Simulation summary

r²SCAN run on beta-trisilicon tetranitride (P63/m), silicon–vacancy complex (Si_N–V_N) finished: E_b (energy released on pairing) for Si_N^{••} + V_N^{•} → (Si_N–V_N)^{•••} = -0.18 eV, E_b (energy released on pairing) for Si_N^{•} + V_N^{•} → (Si_N–V_N)^{••} = -0.05 eV, E_b (energy released on pairing) for Si_N^{•} + V_N^{×} → (Si_N–V_N)^{•} = 1.20 eV, E_b (energy released on pairing) for Si_N^{•} + V_N′ → (Si_N–V_N)^{×} = 2.37 eV, E_b (energy released on pairing) for Si_N′ + V_N′ → (Si_N–V_N)′′ = 1.56 eV, E_b (energy released on pairing) for Si_N′ + V_N′′ → (Si_N–V_N)′′′ = 1.16 eV
r²SCAN run on Ta6Mo5Ni (Immm) finished: electronic DOS at the Fermi energy = 0.54 per eV per atom
r²SCAN run on Hf4Zr2In3N3 (C2/c) finished: volume = 17.0 Å³/atom
PET-OMAD-S (machine-learned potential) run on Hf-V-Al compound HfV2Al4 (I4/mmm) finished: lowest zone-center optical phonon frequency (negative if imaginary) = 117.7 cm⁻¹
r²SCAN run on calcium tantalum molybdenum nitride Ca3Ta3MoN8 (R-3m) finished: maximum sphere-projected spin moment = 0.93 μB
r2SCAN+U+rVV10 run on VCl3 (P-1) finished: F_vib(50 K) = 38 meV atom⁻¹, F_vib(100 K) = 35 meV atom⁻¹, F_vib(200 K) = 19 meV atom⁻¹, F_vib(298 K) = -8 meV atom⁻¹, F_vib(600 K) = -129 meV atom⁻¹, F_vib(1000 K) = -350 meV atom⁻¹
r²SCAN run on calcium ruthenium rhodium boride Ca2Ru2Rh3B4 (Fmmm) finished: C44 = 62.4 GPa, C55 = 75.6 GPa, C66 = 61.7 GPa
r²SCAN run on Sc-Ir-Ga compound ScIr5Ga4 (P4/mmm) (remark: metallic, and in good metals electrons carry most of the heat) finished: bulk modulus divided by modulus of rigidity = 2.60, speed of sound (longitudinal) = 4.83 km s⁻¹, transverse acoustic velocity = 2.43 km s⁻¹, average sound speed v_avg = 2.73 km s⁻¹, Debye temperature = 334 K, lower limit of lattice thermal conductivity = 0.91 W/m-K
r²SCAN run on Sr-Ag-Au-Zn compound Sr2Ag3AuZn4 (P-4m2) finished: L* = 89, CIELAB a* = 1, CIELAB b* (+ yellow, − blue) = 1, metric chroma C*_ab = 2
r²SCAN run on 4H-SiC (P63mc), O on C's site next to O on C's site finished: trap level E_t − E_v (2+/0) = 1.94 eV, acceptor ionization energy (0/-) = 2.58 eV
PBEsol run on K2Rb2SSe (P4mm) finished: average high-frequency dielectric constant = 3.693, lowest photon energy hν with α ≥ 10 μm⁻¹ = 3.080 eV, reflectivity at 589 nm = 15.87 %, index of refraction n for 589 nm light = 2.323, imaginary part of the refractive index at 589 nm = 0.047, index of refraction n for 193 nm light = 1.462
HSE06 run on rubidium sodium scandium bromide Rb2NaScBr6 (I4/m), neutral interstitial hydrogen atom (H_i), vs. pure elements, 30 atoms/cell (remark: doubtful: it includes the strain energy of another functional's geometry) finished: formation energy = 2.41 eV
MACE-MPA-0 (machine-learned potential) run on Pd-Co-Ni compound PdCoNi4 (Pmmm) (remark: without LO-TO splitting) finished: highest-frequency Γ mode without LO–TO splitting = 245 cm⁻¹
HSE06 run on MgSn2O5 (Cmcm) finished: calculated smallest direct band-gap energy E_g,dir = 3.84 eV, calculated band gap in the presence of spin-orbit coupling = 3.67 eV, D_calc = 5.49 g/cm3, energy relative to competing phases = 46 meV atom⁻¹
r2SCAN+rVV10 with HSE06 band edges run on cadmium tin diphosphide chalcopyrite, vacancy on the tin sublattice (V_Sn) finished: ZPL position for electron capture by a center of charge +1 = 0.90 eV, Franck–Condon shift for electron capture at charge +1 = 0.15 eV, E_em (radiative e⁻ capture, initial charge +1) = 0.75 eV, PL FWHM (300 K, electron capture, initial charge +1) = 0.22 eV
GW (G0W0 from r2SCAN) run on cesium calcium cadmium iodide Cs2CaCdI6 (P-3m1) finished: calculated E_g = 4.41 eV